Q: What does r²SCAN+rVV10 give for YAlSe3 [Cmc21, orthorhombic]?
A: The CV at 50 K is 41.5 J/(mol K), the CV at 100 K is 78.5 J/(mol K), the CV at 200 K is 107.0 J/(mol K), the CV at 298 K is 116.0 J/(mol K), the CV at 600 K is 122.5 J/(mol K) and the CV at 1000 K is 124.0 J/(mol K).

Q: What does r²SCAN give for Mg6ZrS8 [Fm-3m, cubic]?
A: The CV at 50 K is 54 J/(mol K), the CV at 100 K is 178 J/(mol K), the CV at 200 K is 302 J/(mol K), the CV at 298 K is 338 J/(mol K), the CV at 600 K is 364 J/(mol K) and the CV at 1000 K is 370 J/(mol K).

Task: estimate the r²SCAN result for AuAlCr4S8 [F-43m].
Answer: CV at 50 K 52 J/(mol K), CV at 100 K 144 J/(mol K), CV at 200 K 262 J/(mol K), CV at 298 K 305 J/(mol K), CV at 600 K 337 J/(mol K) and CV at 1000 K 344 J/(mol K)

Task: estimate the r²SCAN+rVV10 result for CsDyZnSe3 [Cmcm].
Answer: CV at 50 K 68.4 J/(mol K), CV at 100 K 114.6 J/(mol K), CV at 200 K 139.2 J/(mol K), CV at 298 K 144.6 J/(mol K), CV at 600 K 148.2 J/(mol K) and CV at 1000 K 149.4 J/(mol K)

Q: What does r²SCAN give for Zr5AgSn3 [P63/mcm, hexagonal]?
A: The CV at 50 K is 82.8 J/(mol K), the CV at 100 K is 162.0 J/(mol K), the CV at 200 K is 205.2 J/(mol K), the CV at 298 K is 216.0 J/(mol K), the CV at 600 K is 222.3 J/(mol K) and the CV at 1000 K is 224.1 J/(mol K).

Task: estimate the r²SCAN result for PbZrO3 [P21/c, monoclinic].
Answer: CV at 50 K 26.0 J/(mol K), CV at 100 K 52.0 J/(mol K), CV at 200 K 87.0 J/(mol K), CV at 298 K 103.0 J/(mol K), CV at 600 K 118.5 J/(mol K) and CV at 1000 K 122.5 J/(mol K)

Task: estimate the r²SCAN result for Sr3Cu2Fe2O5Se2 [I4/mmm, tetragonal].
Answer: CV at 50 K 90 J/(mol K), CV at 100 K 185 J/(mol K), CV at 200 K 273 J/(mol K), CV at 298 K 308 J/(mol K), CV at 600 K 337 J/(mol K) and CV at 1000 K 344 J/(mol K)

Task: estimate the r²SCAN result for SrGe3S4 [Pm, monoclinic].
Answer: CV at 50 K 60.8 J/(mol K), CV at 100 K 123.2 J/(mol K), CV at 200 K 172.0 J/(mol K), CV at 298 K 186.4 J/(mol K), CV at 600 K 196.0 J/(mol K) and CV at 1000 K 198.4 J/(mol K)

Task: estimate the r²SCAN result for NaBrO3 [P213, cubic].
Answer: CV at 50 K 26.5 J/(mol K), CV at 100 K 56.0 J/(mol K), CV at 200 K 84.0 J/(mol K), CV at 298 K 98.5 J/(mol K), CV at 600 K 115.5 J/(mol K) and CV at 1000 K 121.0 J/(mol K)

Task: estimate the r²SCAN result for KInF4 [Pnma].
Answer: CV at 50 K 38.4 J/(mol K), CV at 100 K 79.8 J/(mol K), CV at 200 K 117.0 J/(mol K), CV at 298 K 132.0 J/(mol K), CV at 600 K 144.6 J/(mol K) and CV at 1000 K 147.6 J/(mol K)

Q: What does r²SCAN+rVV10 give for PdSeO3 [P21/m, monoclinic]?
A: The CV at 50 K is 18.5 J/(mol K), the CV at 100 K is 41.5 J/(mol K), the CV at 200 K is 74.0 J/(mol K), the CV at 298 K is 93.5 J/(mol K), the CV at 600 K is 114.5 J/(mol K) and the CV at 1000 K is 121.0 J/(mol K).

Task: estimate the r²SCAN result for LaMoO4F [C2/m, monoclinic].
Answer: CV at 50 K 38.5 J/(mol K), CV at 100 K 77.0 J/(mol K), CV at 200 K 118.3 J/(mol K), CV at 298 K 137.2 J/(mol K), CV at 600 K 161.0 J/(mol K) and CV at 1000 K 169.4 J/(mol K)

Task: estimate the r²SCAN+rVV10 result for PaOBr3 [C2/m, monoclinic].
Answer: CV at 50 K 56.5 J/(mol K), CV at 100 K 85.5 J/(mol K), CV at 200 K 107.0 J/(mol K), CV at 298 K 115.0 J/(mol K), CV at 600 K 122.0 J/(mol K) and CV at 1000 K 123.5 J/(mol K)

Q: What does r²SCAN+U give for FeOF [Pnma, orthorhombic]?
A: The CV at 50 K is 6.3 J/(mol K), the CV at 100 K is 23.1 J/(mol K), the CV at 200 K is 47.4 J/(mol K), the CV at 298 K is 59.1 J/(mol K), the CV at 600 K is 70.2 J/(mol K) and the CV at 1000 K is 72.9 J/(mol K).

Task: estimate the r²SCAN result for Na2MgCl4 [Pbam, orthorhombic].
Answer: CV at 50 K 49.7 J/(mol K), CV at 100 K 112.0 J/(mol K), CV at 200 K 154.0 J/(mol K), CV at 298 K 164.5 J/(mol K), CV at 600 K 172.2 J/(mol K) and CV at 1000 K 173.6 J/(mol K)

Task: estimate the r²SCAN+rVV10 result for Ca8Bi3Sb3 [C2, monoclinic].
Answer: CV at 50 K 157 J/(mol K), CV at 100 K 269 J/(mol K), CV at 200 K 325 J/(mol K), CV at 298 K 339 J/(mol K), CV at 600 K 346 J/(mol K) and CV at 1000 K 349 J/(mol K)